Computed values

formula & space group & system & method & remark & result \\
\hline
ZrNbRu$_2$ & Fm$\bar{3}$m & neutral Zr-on-Ru antisite, 32-atom cell, from the pure elements & BEEF-vdW & doubtful: it includes the strain energy of another functional's geometry & E$_f$ 0.7 eV \\
Al2PSb & R3m & +2.25% uniaxial strain along [0001] & optB88-vdW & - & lowest q = 0 optical phonon frequency ν$_{opt}$ (minus sign if imaginary) 47.13 cm-1 \\
elpasolite Rb2KBiF6 & - & - & hybrid DFT (HSE06) & - & calculated lowest direct bandgap 6.21 eV; calculated band-gap energy (incl. SOC) 5.42 eV; calculated lowest direct bandgap including spin-orbit interaction 5.42 eV \\
Ag$_2$BeSiTe$_4$ & I$\bar{4}$ & - & r2SCAN+rVV10 and r2SCAN & - & maximum thickness-shear electromechanical coupling coefficient k² 0.9 %; maximum effective transverse piezoelectric coefficient e$_{31}$,f 0.16 C m⁻²; largest piezoelectric energy harvesting (PEH) figure of merit 0.3 GPa \\
glassy O-Sc (40 at.% Sc, balance O) & - & Yb-for-Sc substitution & hybrid DFT (HSE06) & this method missed its lab check; a learned potential made the glass & spread (1σ) across sites of the vertical defect level above E$_v$ for charge -1 to 0 0.19 eV \\
Mg$_2$Rh$_5$GeB$_2$(100) surface & P4/mbm & outermost layer B, subsurface Rh & DFT (r2SCAN) & - & workfunction 5.1 eV \\
GdI2 & P63/mmc & - & r2SCAN+rVV10 & - & hole eff. mass (ab plane) 0.95 m_e; hole eff. mass (c direction) 1.4 m_e \\
K$_2$Hf$_3$OF$_{12}$ & R$\bar{3}$m & - & DFT (r2SCAN) & - & K-projected ⟨ω$_{ph}$⟩ 119 cm-1; Hf-projected ⟨ω$_{ph}$⟩ 174 cm-1; O-projected ⟨ω$_{ph}$⟩ 528 cm-1; F-projected ⟨ω$_{ph}$⟩ 316 cm-1 \\
glassy Ge$_{0.07}$Sb$_{0.33}$Se$_{0.1}$S$_{0.5}$ & - & - & r2SCAN+rVV10 & a learned potential made the glass; this method failed its lab check; its conductivities tend to be low & Allen-Feldman thermal conductivity at 100 K 0.153 W/(m·K); Allen-Feldman thermal conductivity at 150 K 0.169 W/(m·K); Allen-Feldman thermal conductivity at 200 K 0.176 W/(m·K); Allen-Feldman thermal conductivity at 250 K 0.181 W/(m·K); Allen-Feldman thermal conductivity at 400 K 0.186 W/(m·K); Allen-Feldman thermal conductivity at 500 K 0.187 W/(m·K) \\
Pd$_2$CrSe$_6$ & C2/m & - & r2SCAN+rVV10 & - & nearest-neighbour Pd–Se distance 2.49 Å; nearest-neighbour Cr–Se distance 2.51 Å \\
CaRuGa2 & Pnma & - & DFT (r2SCAN) & - & Ca 3d PDOS at E$_F$ (states/eV/Ca atom) 0.30; Ru 4d PDOS at E$_F$ (states/eV/Ru atom) 0.72; Ga 4s PDOS at E$_F$ (states/eV/Ga atom) 0.031; Ga 4p PDOS at E$_F$ (states/eV/Ga atom) 0.36 \\
VCoB$_2$ & Pnma & - & DFT (r2SCAN) & - & V 3d orbital occupancy per atom 3.9; band center ε_3d − E$_F$ of occupied V states -2.59 eV; Co 3d orbital occupancy per atom 7.8; band center ε_3d − E$_F$ of occupied Co states -2.48 eV; B 2p orbital occupancy per atom 2.6; band center ε_2p − E$_F$ of occupied B states -5.06 eV \\